## CuBiO3 in R-3c
SevenNet-l3i5 (machine-learned potential) results
unit-cell volume (hexagonal axes, Z = 6): 418.1 Å³

## Hf(CN2)2 in Pbcn
r2SCAN+rVV10 results
unit cell volume: 418.9 Å³
number of atoms in the cell: 28
volume per atom: 14.96 Å³

## ZnInPSe in R3m
r2SCAN+rVV10 results
unit cell volume (hexagonal axes, Z = 3): 289.6 Å³
volume per atom: 24.13 Å³

## SrZr4N6 in Cmcm
r²SCAN results
unit cell volume (Z = 4): 590.9 Å³